Within DFT (r2SCAN), MgGeO$_{3}$ (space group R3c, #161) is found to have a unit cell volume (hexagonal axes, 30 atoms) of 284.1 Å³.
Ga$_{3}$InP$_{3}$As (space group R3m, #160) was studied in HISS, where its unit cell volume (hexagonal axes) equals 524.9 Å³ and its number of formula units Z equals 3.
Within DFT (r2SCAN), Al$_{2}$Nb (space group P6$_{3}$/mmc, #194) is found to have a cell volume (Z = 4) of 188.8 Å³.
Within DFT (r2SCAN), chenite (Pb$_{4}$CuS$_{2}$O$_{14}$H$_{6}$) is found to have a unit cell volume (Z = 1) of 330.5 Å³ and a volume per atom of 12.24 Å³.
A15 PtNb$_{3}$ was studied in SG4, where its volume of the unit cell equals 134.8 Å³, its number of atoms in the cell equals 8 and its volume per atom equals 16.85 Å³.
Within r2SCAN+rVV10, C$_{8}$H$_{9}$N$_{3}$S (space group P2$_{1}$, #4) is found to have a cell volume V (Z = 2) of 386.0 Å³ and a volume per atom of 9.190 Å³.
Within PET-OMat-S (machine-learned potential), 4H-ZnS is found to have a cell volume (Z = 4) of 161.8 Å³ and a volume per atom of 20.22 Å³.
Ti4NbN5 (space group R-3m) was studied in PET-OMAD-S (machine-learned potential), where its volume of the conventional unit cell (hexagonal axes) equals 285.8 Å³, its number of formula units Z equals 3 and its volume per atom equals 9.528 Å³.
alpha-WB (space group I41/amd) was studied in DFT (PBEsol), where its conventional cell volume equals 164.5 Å³, its number of formula units Z equals 8 and its volume per atom equals 10.28 Å³.
Sn$_{3}$HgCs$_{2}$S$_{8}$ (space group P2$_{1}$2$_{1}$2$_{1}$, #19) was studied in r2SCAN+D3, where its unit cell volume equals 1704 Å³ and its number of formula units Z equals 4.
UBaTl$_{2}$Cl$_{8}$ (space group Pmmm, #47) was studied in r2SCAN+rVV10, where its conventional cell volume equals 362.2 Å³, its number of atoms in the cell equals 12 and its volume per atom equals 30.18 Å³.
FeLiH$_{4}$ (space group Cmmm, #65) was studied in DFT-LDA, where its volume of the conventional unit cell (12 atoms) equals 82.09 Å³.
Within DFT (r2SCAN), Ga$_{2}$Y$_{4}$C (space group I4/mmm, #139) is found to have a cell volume of 337.1 Å³ and a number of formula units Z of 2.
AlB4P3As2 (space group R3m) was studied in PET-OMAD-S (machine-learned potential), where its unit cell volume (hexagonal axes, 30 atoms) equals 418.4 Å³ and its volume per atom equals 13.95 Å³.
Within PBE+U, MnGdO$_{3}$ (space group Pnma, #62) is found to have a unit cell volume (Z = 4) of 241.2 Å³.
CuW$_{3}$ (space group Pm$\bar{3}$m, #221) was studied in DFT (r2SCAN), where its unit-cell volume (Z = 1) equals 59.25 Å³.